Calculated properties

r²SCAN predicts that the (11-20) surface of rhombohedral PdTe in R3m (terminated by Te over Pd) has a vacuum work function of 4.94 eV.
r²SCAN predicts that NiMnTe in F-43m has a volume-normalized absorption cross section of a small nanosphere in water (400–700 nm) of 8.5 μm²/μm³ and a volume-normalized absorption cross section of a small nanosphere in water (700–1350 nm) of 1.8 μm²/μm³.
r2SCAN+rVV10 gives monoclinic Ag2ZnCl5 in C2/c a ρ × λ (worst axis) of 244 ×10⁻¹⁶ Ω m².
r2SCAN+rVV10 predicts that monoclinic BaLaGaS4 in P2_1/m has a mean net atomic charge of Ba from Bader analysis of 1.53 e, a mean net atomic charge of La from Bader analysis of 1.95 e, a mean net atomic charge of Ga from Bader analysis of 1.25 e and a mean net atomic charge of S from Bader analysis of -1.18 e.
r2SCAN+rVV10 with HSE06 band edges predicts that P6_3/mmc Mg (0001)/Fm-3m K2Te (110), fit 3 (remark: this method failed a lab check: a barrier's change between two metals on one substrate) has an Ec − EF at the interface of 0.671 eV and an EF − Ev at the interface of 2.11 eV.
HSE06 predicts that monoclinic Na2In2B2P4O16(OH)2 in P2_1/c has a calculated band gap Eg of 6.38 eV.
r²SCAN gives tetragonal LaIr2GaGe in P4/nmm a Re(ε) at 633 nm of 4.5 and an imaginary part of the dielectric constant at a wavelength of 633 nm of 15.
OFR2 predicts that rhombohedral ScCuO3 in R-3c (remark: doubtful: it includes the strain energy of another functional's geometry) has an enthalpy of formation of -1.96 eV atom⁻¹.